Calculated properties

Within r²SCAN+rVV10, a-Ag₅Se₉₅ (remark: a learned potential made the glass) is found to have a specific heat capacity in the harmonic approximation at 100 K of 0.231 kJ/(kg K), a specific heat capacity in the harmonic approximation at 150 K of 0.267 kJ/(kg K), a specific heat capacity in the harmonic approximation at 200 K of 0.283 kJ/(kg K), a specific heat capacity in the harmonic approximation at 250 K of 0.292 kJ/(kg K), a specific heat capacity in the harmonic approximation at 300 K of 0.297 kJ/(kg K) and a specific heat capacity in the harmonic approximation at 400 K of 0.303 kJ/(kg K).
Within a learned potential, amorphous Ge26Si6S37.4Se30.6 is found to have a ρ_mass of 2.957 g/cm3, a number density of 31.394 atoms/nm³ and a MCN of 2.649.
Within r2SCAN meta-GGA, Ti2NiSb2 [P63/mmc] is found to have an intraband plasma frequency of 1.60 eV, a square root of the mean-square Fermi velocity of 2.12 ×10⁵ m/s, a ρλ of 44.1 ×10⁻¹⁶ Ω m², a ħω_p,min of 1.41 eV, a plasma frequency along the direction where it is highest of 1.94 eV and a ρ × λ (best axis) of 32.0 ×10⁻¹⁶ Ω m².
Within r²SCAN+rVV10 with HSE06 band edges, I-42m Cu2ZnGeS4(110) on P-43m Cu3NbS4(110), fit 3 is found to have a valence-band offset (film minus the substrate) of 0.653 eV and a conduction-band offset (film minus the substrate) of -0.264 eV.
Within HSE06+D3(BJ), the zirconium tungsten selenide ZrW₂Se₈ [P3̄m1, trigonal] is found to have a calculated band gap of 0.83 eV.
the barium tin antimonide BaSn₃Sb₄ [Pnma, orthorhombic] was studied in r²SCAN+rVV10, where its occupation n_5s per Sb atom equals 1.7, its occupied Sb 5s band centre relative to EF equals -9.33 eV, its occupation n_5p per Sb atom equals 3.6 and its occupied Sb 5p band centre relative to EF equals -2.73 eV.
Si0.90625Sn0.09375/Si0.71875Ge0.28125 on Si(001) was studied in HSE06 + spin-orbit coupling, where its conduction-band offset (second layer minus the first layer) equals 0.120 eV, its calculated Eg(first layer) equals 0.693 eV and its calculated Eg(second layer) equals 0.915 eV.
Within r²SCAN+rVV10, CaWO₄(112) with an Ag(111) overlayer (remark: this method failed a lab check: a work of adhesion's change between two substrates) is found to have an interface separation energy of 0.53 J m⁻², a work of adhesion (limited to the metal's work of cohesion) of 0.53 J m⁻² and a Young–Dupré contact angle of 125 deg.
Within r²SCAN+rVV10, Bi₂In₄S₉(100) (P2₁/m)/Si(110) (Fd3̄m) is found to have a work of separation per unit area of 0.956 J m⁻², a minimum interfacial distance of 2.19 Å and an interface dipole potential of -0.0839 eV.
monolayer MoSi2N4 on Sn(101) was studied in r²SCAN+rVV10, where its energy per unit area to separate the interface into unrelaxed slabs equals 0.294 J m⁻², its interlayer distance equals 3.424 Å, its WF of the contact equals 4.258 eV and its vacuum level shift on adding the 2D layer equals -0.316 eV.
the scandium tantalum carbide ScTa₅C₆ [C2/m, monoclinic] was studied in r2SCAN meta-GGA, where its occupation n_3d per Sc atom equals 1.9, its occupation n_5d per Ta atom equals 3.6, its occupation n_2p per C atom equals 3.4 and its occupied C 2p band centre relative to EF equals -4.49 eV.
the nickel platinum germanide Ni₃PtGe₄ [Pm, monoclinic] was studied in r2SCAN meta-GGA, where its ratio of absorption cross-section to particle volume for a small sphere suspended in water at wavelengths of 400 to 700 nm equals 13 μm²/μm³ and its ratio of absorption cross-section to particle volume for a small sphere suspended in water at wavelengths of 700 to 1350 nm equals 5.3 μm²/μm³.
Within rVV10, Sn₂P₂Te₅ [P3̄m1, trigonal] is found to have a bulk modulus B0 of 42 GPa.
La₂OSeF₂ [R3̄m, rhombohedral] was studied in r2SCAN meta-GGA, where its dominant Raman mode frequency equals 315 cm⁻¹, its percentage contribution of the strongest mode to the total integrated Raman intensity equals 27, its absolute Raman efficiency of the dominant peak equals 130 ×10⁻⁹ per cm per sr, its summed Raman efficiency ΣS_i (all peaks) equals 460 ×10⁻⁹ per cm per sr and its directionally averaged high-frequency permittivity equals 4.55.
Na₂Cu₂Si₄O₁₁ [P1̄, triclinic] was studied in r2SCAN meta-GGA, where its VB1–VB2 splitting in the spin channel of the VBM equals 0.11 eV.
the Nb-Rh-Pt compound Nb₂RhPt [P4/mmm, tetragonal] was studied in r2SCAN meta-GGA (remark: metallic, and in good metals electrons carry most of the heat), where its Pugh ratio (K/G) equals 2.38, its longitudinal sound velocity vL equals 5.48 km s⁻¹, its transverse sound velocity equals 2.85 km s⁻¹, its mean sound speed equals 3.18 km s⁻¹, its Debye characteristic temperature equals 377 K and its lower limit of lattice thermal conductivity equals 0.98 W/m·K.
the Ba-Pd-In compound Ba₂PdIn₃ [Cm, monoclinic] was studied in r2SCAN meta-GGA, where its unscreened free-carrier plasma energy ħω_p equals 2.62 eV, its minimum unscreened plasma energy over polarizations equals 1.73 eV, its lowest-energy plasmon equals 9.90 eV, its −ε′/ε″ (633 nm) equals 0.18, its total solar absorptance of an opaque surface equals 43 % and its luminous transmittance of a 10 nm thick film equals 32 %.
the rubidium silver scandium fluoride Rb₂AgSc₃F₁₂ [R3̄m, rhombohedral] was studied in r2SCAN meta-GGA, where its cell volume per atom equals 17.2 Å^3/atom.
Migration of the C interstitial in gallium phosphide GaP (net charge 0) was studied in RPA+ on r²SCAN's orbitals, where its migration energy Em for 3D transport equals 0.66 eV.
Within r²SCAN + spin-orbit coupling, MgGa₂GeN₄ [I4̄2m, tetragonal] is found to have a r2SCAN Eg w/ SOC of 2.62 eV.
the copper rhodium tin sulfide CuRhSnS₄ [Imma, orthorhombic] was studied in r²SCAN + spin-orbit coupling (remark: The undoped crystal's own electrons and holes change the coefficient by 10 μV/K or more up to 10¹⁸ per cm³ at 600 K and up to 10¹⁹ at 900 K, and the second set's often at heavier doping and lower temperature too. Those values, of which some even have their sign reversed, hang on the gap, and on giving electrons and holes the same relaxation time. r2SCAN usually makes a gap too narrow. HSE06 gives these bands a gap of 1.55 eV), where its intrinsic electrical conductivity divided by the relaxation time at 600 K equals 0.0032 ×10¹⁸ per Ω m s and its intrinsic electrical conductivity divided by the relaxation time at 900 K equals 0.10 ×10¹⁸ per Ω m s.
BaSnF₆(101̄0) (R3̄)/Si(100) (Fd3̄m) was studied in r²SCAN+rVV10, where its work of separation per unit area equals 0.46 J m⁻², its minimum interfacial distance equals 1.78 Å and its interface dipole potential equals -0.98 eV.
The (100) face of Mn-Rh compound MnRh [Pm3̄m, cubic] (top layer Mn, then Rh and, on the other side, top layer Rh, then Mn) was studied in r2SCAN meta-GGA, where its mean E_surf equals 2.15 J m⁻² and its average isotropic surface stress (positive = tensile) equals 1.8 N/m.
Within r²SCAN with HSE06 band edges, F on the O site (FO) in calcium aluminum oxide Ca₂Al₂O₅ [Fmmm, orthorhombic] (8f site at (0.25, 0.25, 0.25), most favorable growth conditions for the defect) (remark: further charges may be stable) is found to have a formation energy with the Fermi level at midgap of -0.15 eV.
Within r²SCAN+rVV10, ordered BaMg₀.₅Zn₀.₅Sb₂ [I4̄m2, tetragonal] is found to have a calculated Eg^SOC of 0.00 eV.
La2CrO6 [C2/c] was studied in r2SCAN meta-GGA, where its magnetic moment equals 0.00 μ_B/atom.
h-HfRuP was studied in r2SCAN meta-GGA, where its cell volume per atom equals 14.9 Å^3/atom.
PbHfS3 [Pnma] was studied in r2SCAN meta-GGA, where its energy above the ground-state hull equals 0.0 meV/atom, its cohesion energy equals 4.97 eV per atom, its mass per unit volume equals 6.59 g/cm3 and its E_form (SOC) equals -1.315 eV per atom. Experimentally, PbHfS3 (Pnma) has a density of 6.84 g/cm³ (orthorhombic, X-ray density).
Ga₆O₃N₄(110) [Imm2, orthorhombic] was studied in r2SCAN meta-GGA, where its γ_surf equals 1.53 J m⁻².
C₁₄H₂₀N₆O₈S₂Zn [P1̄, triclinic] was studied in r²SCAN+rVV10, where its effective mass of electrons equals 7.30 m_e.
Yb2Ag7 [Cmcm] was studied in r2SCAN meta-GGA, where its density of electronic states at εF equals 0.57 per eV per atom.
the thallium tin bromide TlSn₂Br₅ [I4/mcm, tetragonal] was studied in r²SCAN+rVV10, where its single-crystal elastic constant C11 equals 33.8 GPa, its single-crystal elastic constant C12 equals 15.6 GPa, its single-crystal elastic constant C13 equals 11.3 GPa, its single-crystal elastic constant C33 equals 28.4 GPa, its single-crystal elastic constant C44 equals 10.7 GPa and its single-crystal elastic constant C66 equals 16.3 GPa.